Simulation summary

Within r²SCAN, tetragonal MgGa2Sn (P4/mmm, No. 123) is found to have a shear elastic modulus of 9.2 GPa, an E of 26.0 GPa, a Poisson's ratio (μ) of 0.42, a density of 5.71 g/cm³, a bulk modulus (K) of 54.2 GPa and a universal anisotropic index of 2.0.